Simulation summary

- Ti2CuAl in P4/mmm: DFT-r2SCAN volume of the conventional unit cell (Z = 1) 60.03 Å³
- FeCo8Ir2 in C2/m: DFT-r2SCAN volume of the conventional unit cell (22 atoms) 258.3 Å³